DFT results

AlCV2 (R-3m, #166) by PBEsol+DMFT → electronic heat capacity coefficient γ 10.116 mJ/(mol K²); vs measured: AlCV2 (MAX phase, P63/mmc): Sommerfeld coefficient = 9.08 mJ/(mol K²) (low-temperature heat capacity)
Ce2Ru2Y (C2/c, #15) by r2SCAN → energy above hull 12 meV/atom, cohesive energy 5.36 eV/atom, states at Fermi level 1.07 per eV per atom, unenhanced Sommerfeld coefficient 12.60 mJ/(mol K²), density 8.39 g/cm³
Pd3PtW2 (Pmm2, #25) by r2SCAN → energy above hull 21 meV/atom, cohesive energy 5.78 eV/atom, states at Fermi level 0.54 per eV per atom, unenhanced Sommerfeld coefficient 7.62 mJ/(mol K²), density 16.37 g/cm³, formation energy with spin-orbit coupling -0.115 eV/atom
Rb3Cr2Cl7 (I4/mmm) by r2SCAN+U+rVV10 → energy above hull 9 meV/atom, states at Fermi level 0.15 per eV per atom, unenhanced Sommerfeld coefficient 4.3 mJ/(mol K²), density 3.20 g/cm³
ordered Hf0.375Zr0.625N (P-3m1, #164) by r2SCAN, quasi-harmonic to first order, at constant pressure, with the electrons' part, if any → heat capacity at constant pressure at 300 K by r2SCAN 39.0 J/(mol K)
AsLa2Se (P4/mmm, #123) by r2SCAN → entropy at 298.15 K 157.68 J/(mol K)
O6PtSrW (P312, #149) by r2SCAN → vibrational entropy (50 K) 19.8 J/(mol K), vibrational entropy (100 K) 57.6 J/(mol K), vibrational entropy (200 K) 129.6 J/(mol K), vibrational entropy (298 K) 190.8 J/(mol K), vibrational entropy (600 K) 324.0 J/(mol K), vibrational entropy (1000 K) 432.9 J/(mol K)
BFeY (P4/nmm, #129) by r2SCAN+rVV10 → energy above hull 19 meV/atom, cohesive energy 5.51 eV/atom, states at Fermi level 0.58 per eV per atom, unenhanced Sommerfeld coefficient 4.11 mJ/(mol K²), density 5.47 g/cm³
CaCu2Ga2 (I4/mmm, #139) by r2SCAN → energy above hull 28 meV/atom, cohesive energy 3.44 eV/atom, states at Fermi level 0.45 per eV per atom, unenhanced Sommerfeld coefficient 5.30 mJ/(mol K²), density 5.78 g/cm³
Co4NiPd(11-20) slab (P3m1, #156), 3.8 Å film by PBEsol+DMFT → electronic heat capacity coefficient γ 232.56 mJ/(mol K²)
AuGaPt2 (P4/mmm, #123) by r2SCAN → energy above hull 46 meV/atom, cohesive energy 4.79 eV/atom, states at Fermi level 0.23 per eV per atom, unenhanced Sommerfeld coefficient 2.16 mJ/(mol K²), density 17.62 g/cm³, formation energy with spin-orbit coupling -0.356 eV/atom
Ba3AcS4 (Cmmm) by r2SCAN+rVV10 → energy above hull 4 meV/atom, cohesive energy 5.28 eV/atom, states at Fermi level 0.25 per eV per atom, unenhanced Sommerfeld coefficient 4.72 mJ/(mol K²), density 5.11 g/cm³, formation energy with spin-orbit coupling -2.422 eV/atom
melt-quenched amorphous Al0.79Zr0.21O1.07N0.36 by r2SCAN+rVV10 (remark: a learned potential made the glass) → vibrational entropy at 300 K 1.68 k_B per atom, zero-point energy 86.5 meV/atom
Sc6Fe2Au (Immm) by r2SCAN → energy above hull 83 meV/atom, cohesive energy 4.31 eV/atom, states at Fermi level 0.75 per eV per atom, unenhanced Sommerfeld coefficient 15.84 mJ/(mol K²), density 5.34 g/cm³, formation energy with spin-orbit coupling -0.222 eV/atom
melt-quenched amorphous In2O3-SnO2-ZnO (molar ratio 52.7:32.1:15.3) by r2SCAN+rVV10 (remark: a learned potential made the glass) → vibrational entropy at 300 K 2.67 k_B per atom, zero-point energy 61.6 meV/atom
AuZn6Zr2 (P-3m1, #164) by r2SCAN → energy above hull 60 meV/atom, cohesive energy 2.91 eV/atom, states at Fermi level 0.53 per eV per atom, unenhanced Sommerfeld coefficient 11.16 mJ/(mol K²), density 8.73 g/cm³, formation energy with spin-orbit coupling -0.297 eV/atom